First-principles data

With r²SCAN+rVV10, we obtain for monoclinic LiAuSe₄ [P2₁/m, #11] a magnetic moment per formula unit of 0.00 μB.
Calculations on rhombohedral TmTlTe₂ [R-3m, #166] with optB86b-vdW+U+SOC (remark: not the ground state; doubtful: the run may have ended in a false, metastable or unconverged electronic or spin state) yield a total spin moment per formula unit of 1.77 μB.
Calculations on tetragonal Ba₂Ta₅O₉ [P4/mmm, #123] with r²SCAN yield a total spin moment per formula unit of 0.00 μB.
With revPBE, we obtain for orthorhombic CoCu₃ [Cmmm, #65] (remark: another spin order may be lower) a net magnetic moment of 1.47 μB per formula unit.
Calculations on triclinic Sr₃BiO₅ [P-1, #2] with r²SCAN yield a magnetic moment of 0.00 μB/formula unit.
With GGA-PBE, we obtain for tetragonal FeNiAs [P4/nmm, #129] a magnetic moment per formula unit of 0.00 μB.
Calculations on CdAl4Sb4S [I-4] with HSE06+D3 yield a total spin moment of 0.00 μB per formula unit.
Calculations on rhombohedral LaThPbSb [R3m, #160] with r²SCAN yield a total spin moment of 0.00 μB/formula unit.
Calculations on monoclinic PtGeO₄ [P2/m, #10] with r²SCAN yield a magnetic moment per formula unit of 0.00 μB.
With r²SCAN+U+rVV10, we obtain for FeSO4·4H2O [P21/c] a M_tot per f.u. of 0.00 μ_B.
Calculations on rhombohedral NiO₈Cl₂ [R-3, #148] with LDA+U yield a magnetic moment per formula unit of 2.00 μB.
Calculations on cubic LiZr₃Al₂N [Fd-3m, #227] with r²SCAN (remark: the magnetic order is undecided) yield a magnetic moment per formula unit of 0.50 μB.
Calculations on K2TiWN4 [I-4] with HSE yield a total magnetic moment of 0.00 μB per formula unit.
With MS0, we obtain for rhombohedral SrCrF₆ [R-3m, #166] (remark: another spin order may be lower) a M_tot per f.u. of 2.0 μ_B.
With r²SCAN+rVV10, we obtain for cubic Hg₃TeO₆ [Ia-3d, #230] a magnetic moment of 0.00 μB per formula unit.
Calculations on orthorhombic Ca₃YSi₄ [Pmm2, #25] with r²SCAN (remark: the magnetic order is undecided) yield a M_tot per f.u. of 0.77 μ_B.